crystal  space group  case  theory  remark  result
SnPd4Sc2Mg  R-3m  neutral vacant Sn site, cell size N_atoms = 32  GAM  -  density of states within about 0.4 eV of the Fermi energy 0.555 states/eV per atom
AgSbO(SeO3)2  Cmcm  -  r²SCAN+rVV10  -  4d-projected electron count per Ag site in the occupied bands 9.9; mean energy of the filled silver 4d states measured from the valence band edge -1.42 eV; 5s-projected electron count per Sb site in the occupied bands 0.7; mean energy of the filled antimony 5s states measured from the valence band edge -10.15 eV; 5p-projected electron count per Sb site in the occupied bands 1.0; mean energy of the filled antimony 5p states measured from the valence band edge -6.58 eV
hexagonal BN  -  hole-type charge carriers  r²SCAN + spin-orbit coupling  -  max. power factor/τ (T = 300 K) 37 ×10¹⁰ W/(m K² s); max. power factor/τ (T = 600 K) 73 ×10¹⁰ W/(m K² s); max. power factor/τ (T = 900 K) 110 ×10¹⁰ W/(m K² s)
CoPO4  Pna21  -  r²SCAN+U  -  linear pressure coefficient of Eg 99.4 meV/GPa; calculated band gap volume deformation potential -0.47 eV; calculated rate of change of the minimum vertical gap with the natural logarithm of volume -0.47 eV; fractional change in magnetic moment per fractional change in volume -0.01; bulk modulus 4.8 GPa
C16H16N2O5S  P21  -  HSE06  -  calculated band gap 4.0 eV
cubic iron(100) covered by cubic lanthanum monotelluride (100)  -  -  r²SCAN+rVV10  -  interfacial work of separation 1.46 J m-2; minimum distance across the interface d_min 2.41 Å; contact potential difference Φ(LaTe) − Φ(Fe) -0.91 eV
Zr3ScN5  Cm  without spin polarization  r2SCAN  -  ΔEf -1.9 eV atom⁻¹
amorphous Ge29Sb7Te64  -  -  r²SCAN+rVV10  a learned potential made the glass  harmonic phonon specific heat at 100 K 0.180 J/g·K; harmonic phonon specific heat at 150 K 0.201 J/g·K; harmonic phonon specific heat at 200 K 0.211 J/g·K; harmonic phonon specific heat at 250 K 0.215 J/g·K; harmonic phonon specific heat at 300 K 0.218 J/g·K; harmonic phonon specific heat at 400 K 0.221 J/g·K
Pb2BO3F  P63/m  300 K  r2SCAN  -  cubic anharmonic force as a percentage of the harmonic force at classical thermal displacements 16
ZnY4N3  P63/mmc  -  r2SCAN  -  L* 54; colour parameter a* 1; b* -7; C* (CIELAB color) 7
BeCaTeO5  C2/c  -  r²SCAN shifted to the HSE06 gap  -  refractive index at 589 nm at 10° to the c axis 1.80; refractive index at 589 nm for light polarized along b 1.86; index of refraction at 589 nm along a principal axis tilted 35° from a 1.86
BeGdRbF6  P21/m  -  r2SCAN  -  calculated band gap 6.5 eV
TiAg2Li2S4  I-42m  Zr replacing Ti, substituted fraction x = 1/4  HSE06  -  unit-cell parameter a 5.983 Å; cell length c 10.92 Å; mean dopant-site bond length (CN = 4) 2.403 Å; volume change per atom 1.588 %
ScSr2F7  P21/c  -  r2SCAN  -  ΔEf -4.3 eV atom⁻¹
TbCoGa  Pnma  -  r2SCAN  metallic, and in good metals electrons carry most of the heat  Pugh's ratio B/G 2.29; longitudinal speed of sound 3.79 km/s; shear sound velocity 1.99 km/s; average sound velocity 2.23 km/s; Debye characteristic temperature 255 K; lower limit of lattice thermal conductivity 0.64 W/mK
Zn3Au3Ag2  P4mm  -  PBEsol  -  cell volume per atom 16 Å^3/atom
Cu2LaO4  C2/c  -  r2SCAN  -  ω_max 624 cm-1; highest long-wavelength LO phonon frequency ωLO 621 cm-1; average phonon frequency ⟨ω⟩ 326 cm-1; ΘD from the first moment of the phonon DOS 624 K; largest phonon DOS gap 0 cm-1; E_ZPE 60.5 meV atom⁻¹
SnHgAg2TeSe3  Cm  -  r²SCAN + spin-orbit coupling  The undoped crystal's own electrons and holes change the coefficient by 10 μV/K or more up to 10¹⁹ per cm³ at 300 K, up to 10²⁰ at 600 K and up to 10²⁰ at 900 K, and the second set's often at heavier doping and lower temperature too. Those values, of which some even have their sign reversed, hang on the gap, and on giving electrons and holes the same relaxation time. r2SCAN can close a real gap. HSE06 gives these bands a gap of 0.23 eV  intrinsic S at 300 K -36 uV/K; intrinsic S at 600 K -35 uV/K; intrinsic S at 900 K -47 uV/K
AlCuZn2Ca2  Cmcm  -  HSE06  -  cell volume per atom 20 Å^3/atom
NiPtB2O6  R-3  -  r²SCAN+U  -  2p-projected electron count per O site in the occupied bands 4.9; mean energy of the filled oxygen 2p states measured from the valence band edge -4.12 eV
KUB2O6  R-3  -  HSE06  -  calculated band gap 3.9 eV
SnMnY2O6  R3  Bi replacing Y (site 2 of 2), substituted fraction x = 1/8  r²SCAN+rVV10  -  net spin magnetic moment per cell 20 Bohr magnetons; highest spin magnetic moment among all atomic sites 4.311 Bohr magnetons
CdAlSbSe  R3m  -  r²SCAN + spin-orbit coupling  -  SOC-corrected r2SCAN band gap 0.74 eV
Ti4Y2Ba6O17  P63/mmc  (10-10) slab, terminated by Ba2O4 (out of Ba4Ti4O6) over 2 O, Ba2Ti4O2 (out of Ba4Ti4O6) and 8 O, from the bulk band edges  HSE06  -  CBM depth below vacuum 2.1 eV